Calculated properties

| formula | space group | case | theory | result |
|---|---|---|---|---|
| NbPt$_2$Se$_4$Te$_2$ | Cm, #8 | uniaxial strain ∥ [010]: +1% | r2SCAN+rVV10 | maximum first-shell bond length around selenium 2.673 angstrom; ⟨ε$_⊥$⟩ -0.428 % |
| Rh3Ir5Sb8Se6S2 | P1 | - | Meep, on r2SCAN with the gap of HSE06 | wire-grid extinction ratio (ER) at λ = 365 nm 56.6 dB; wire-grid polarizer transmittance at 365 nm 57 % |
| CuMgZnF$_6$ | P4$_2$nm, #102 | - | hybrid DFT (HSE06) | theoretical E$_{gap}$ 4.5 eV |
| CaSe(100)/BaZrN$_2$(001) heterojunction | - | - | r2SCAN+rVV10 with HSE06 band edges | ΔE$_v$ (CaSe relative to BaZrN$_2$) 0.121 eV; ΔE$_c$ (CaSe relative to BaZrN$_2$) 0.984 eV |
| Li$_2$MnHfS$_4$ | P2/m, #10 | - | DFT (r2SCAN) | largest on-site spin moment (sphere-integrated) 4.33 μB |
| cubic Mg3AuN | Pm-3m, cubic | - | DFT (r2SCAN) | theoretical E$_{gap}$ 0.0 eV |
| Fe$_3$V(PO$_4$)$_6$ | R3, #146 | - | r2SCAN+U | avg. Bader charge (Fe) 2.10 e; avg. Bader charge (V) 2.51 e; avg. Bader charge (P) 3.90 e; avg. Bader charge (O) -1.34 e |
| YPSe$_3$S | P$\bar{1}$, #2 | - | hybrid DFT (HSE06) | theoretical minimum direct band gap 2.23 eV; theoretical band-gap energy (incl. SOC) 2.14 eV |
| ScZr$_2$Co$_3$ | P4/mmm, #123 | - | DFT (r2SCAN) | reflectance at 450 nm 51 %; reflectance at 550 nm 46 %; reflectance at 633 nm 45 %; reflectance at 650 nm 45 % |
| Si$_{1-x}$Ge$_x$ (x = 0.96875)/Si$_{1-x}$Ge$_x$ (x = 0.875) heterostructure (substrate: Si(110)) | - | - | HSE06+SOC | ΔE$_c$ (Si$_{0.125}$Ge$_{0.875}$ relative to Si$_{0.03125}$Ge$_{0.96875}$) -0.0112 eV; theoretical band gap of Si$_{0.125}$Ge$_{0.875}$ 0.328 eV |
| ordered Ta$_{0.5}$Nb$_{0.5}$O$_2$ | I4$_1$/a, #88 | - | hybrid DFT (HSE06) | magnetic moment 0.0 μB per atom |
| monoclinic Na3Mg2UTe6 | C2/m, monoclinic | - | r2SCAN+rVV10 shifted to the HSE06 gap | refractive index extrapolated to infinite wavelength 2.85; high-frequency relative permittivity 8.11; refractive index at 589 nm 3.03; birefringence in the long-wavelength limit 0.256; 589 nm birefringence 0.578; energy at which direct absorption first reaches 1 per micrometre 1.39 eV |